DFT results

orthorhombic PdAg2S (space group Cmcm) by r2SCAN+SOC (remark: The undoped crystal's own electrons and holes change the coefficient by 10 μV/K or more up to 10²¹ per cm³ at 300 K, up to 10²¹ at 600 K and up to 10²¹ at 900 K, and the second set's often at heavier doping and lower temperature too. Those values, of which some even have their sign reversed, hang on the overlap, and on giving electrons and holes the same relaxation time. r2SCAN can close a real gap. HSE06 gives these bands no gap) => equilibrium electron-hole pair density of the undoped crystal at 300 K 5.2e+20 cm⁻³, equilibrium electron-hole pair density of the undoped crystal at 600 K 5.4e+20 cm⁻³, equilibrium electron-hole pair density of the undoped crystal at 900 K 5.9e+20 cm⁻³
monoclinic C13H6O4S5 (space group Cm) by r2SCAN+rVV10 => ⟨q_Bader⟩(C) 0.18 e, ⟨q_Bader⟩(H) 0.14 e, ⟨q_Bader⟩(O) -1.16 e, ⟨q_Bader⟩(S) 0.28 e